First-principles data

DFT-r2SCAN predicts that GaPdNaO₄ [Imma] has a unit cell volume of 324.0 Å³ and a number of formula units Z of 4.
DFT-PBE gives Be7B3O7N3 [Pmm2] a unit cell volume of 133.0 Å³, a number of atoms in the cell of 20 and a volume per atom of 6.650 Å³.
DFT-PBEsol predicts that Hf₂N [P3̄m1] has a unit cell volume (3 atoms) of 45.64 Å³.
DFT-r2SCAN predicts that ClOF₃ [Cm] has a unit cell volume of 150.7 Å³ and a number of atoms in the cell of 10.